{"compound": "trigonal AsAuSn", "space_group": "P3m1, no. 156", "method": "DFT-r2SCAN", "unit cell volume (3 atoms) [Å³]": 65.25}
{"compound": "orthorhombic O4PRb2Tl", "space_group": "Imm2, no. 44", "method": "DFT (LDA)", "unit cell volume (16 atoms) [Å³]": 283.3, "volume per atom [Å³]": 17.70}